Computed values

Compound  Space group  System  Functional  Remark  Result  measured
Au4Cu2La3  C2/m  -  r²SCAN  -  N(EF) 0.66 per eV per atom  -
Al2FeZr6  P-62m  (0001)-oriented surface, terminated by half a layer of Zr3Fe over Zr3Al2  r²SCAN  -  direction-averaged surface stress (tensile positive) 1.3 N/m  -
GaNi3Li2O8  C2/m  -  HSE  -  calculated E_gap 1.75 eV  -
Ta on ZnO(0001)  -  -  r²SCAN with HSE06 band edges  this method failed its lab check  Schottky barrier to the conduction band -0.61 eV; Schottky barrier to the valence band 3.11 eV  Ta on ZnO: Schottky barrier for electrons 0.3 eV (300 K, n-type, highest reported value)
Co4Ga  I4/m  -  GGA-PBEsol  -  electron-phonon resistivity at 300 K 7.5 micro-ohm cm  -
NiAlSn  F-43m  -  HSE  -  V/N 17.0 Å^3/atom  -
Pu2AgK3Se6  C2/m  -  r²SCAN+rVV10  -  hull distance 50 meV per atom; cohesive energy 3.87 eV/atom; density 5.78 g/cc; ΔHf (incl. SOC) -1.414 eV/atom  -
film of CdZnTe2(100) [zincblende (110)] on La2Hf2O7(110)  -  -  r²SCAN+rVV10  -  work per unit area to separate the interface into two free surfaces 0.43 J/m2; minimum atom–atom distance between film and substrate 1.93 angstrom; interface dipole 1.07 eV  -